First-principles data

- KAg23Ni7InF48 (space group P-1, triclinic): r2SCAN+U unit-cell volume (80 atoms) 1094 Å³
- MgSn2As2 (magnesium tin arsenide) (space group R-3m, rhombohedral): rVV10 volume of the conventional unit cell (hexagonal axes, 15 atoms) 383.5 Å³
- VFeP (space group F-43m): rSCAN unit cell volume (12 atoms) 149.9 Å³
- GeSiAs2O (space group Cc, monoclinic): SevenNet-l3i5 (machine-learned potential) unit cell volume 420.1 Å³, number of formula units Z 4